Simulation summary

We ran DFT-r2SCAN on Lu(BH$_{4}$)$_{3}$ (space group Fm-3c) and found that its formation energy is -0.3 eV/atom.
We ran DFT-r2SCAN on Mg$_{2}$C (dimagnesium carbide) (space group Fm-3m) and found that its formation energy is 0.2 eV/atom.